DFT results

La3Te2S (space group P-3m1)
functional: PBEsol + spin-orbit coupling
electron–phonon coupling constant λ: 0.37
relative contribution of the three lowest phonon branches to λ: 29 %
superconducting transition temperature: 0.11 K
anisotropic superconducting transition temperature: 0.14 K
Tc (McMillan): 0.13 K
Allen-Dynes superconducting critical temperature: 0.13 K